GGA-PBEsol run on Pd₅Ag₄ (I4/mmm) finished: unit cell volume (18 atoms) = 276.6 Å³
MACE-MPA-0 (machine-learned potential) run on Ba₃Lu₂O₇ (I4/mmm) finished: volume of the conventional unit cell (Z = 2) = 416.0 Å³
r²SCAN run on Ag2BeGeO4 (I-4) finished: cell volume = 188.3 Å³, number of formula units Z = 2
BEEF-vdW run on chalcopyrite CdSiP₂ finished: unit cell volume = 348.6 Å³, number of formula units Z = 4
CHGNet 0.3.0 (machine-learned potential) run on CdZn₃Te₄ (P3m1) finished: cell volume V = 248.3 Å³, number of formula units Z = 1
r²SCAN run on RbBiF₆ (Fm3̄m) finished: unit cell volume = 880.6 Å³, number of formula units Z = 4
r²SCAN run on Ni3B (I-4) finished: unit cell volume (32 atoms) = 289.6 Å³
GGA-PBE run on Lu₄Cu₆S₉ (C2/m) finished: conventional cell volume = 723.1 Å³, number of atoms in the cell = 38